Calculated properties

| formula | symmetry | functional | net spin moment [μB/atom] |
|---|---|---|---|
| RbNa2UCl6 | R3 | r2SCAN+U | 0.30 |
| Pd$_{3}$FeCu$_{2}$ | P4/mmm, tetragonal | MS-B86bl | 0.65 |